## Bi4In2S9 in P-3c1, No. 165, Bi on the In site, growth conditions giving the lowest defect formation energy
r2SCAN+rVV10 with HSE06 band edges results
remark: further charges may be stable
formation energy with the Fermi level at midgap: -0.05 eV

## MgCuAs in P4/nmm, No. 129, Se substituting for As, growth conditions giving the lowest defect formation energy
r2SCAN with HSE06 band edges results
remark: further charges may be stable
formation energy with the Fermi level at midgap: 1.42 eV

## BaSr2GaO4F in I4/mcm, La on Sr's site, in the growth that favours it most
r2SCAN with HSE06 band edges results
formation energy with the Fermi level at midgap: -0.18 eV

## P2N6H10S in P21/c, N vacancy, site 4e at 0.17 0.62 0.68, in equilibrium with the phases into which the crystal would decompose
r2SCAN+rVV10 with HSE06 band edges results
remark: further charges may be stable
formation energy with the Fermi level at midgap: 1.82 eV